Simulation summary

Formula  Symmetry  Functional  Result
Ti3Ir3Ge2Si  P3  optB88-vdW  volume of the conventional unit cell 139.5 Å³; number of atoms in the cell 9; volume per atom 15.50 Å³
MoRuP  P-62m  PBEsol  volume of the conventional unit cell 120.0 Å³; number of formula units Z 3; volume per atom 13.33 Å³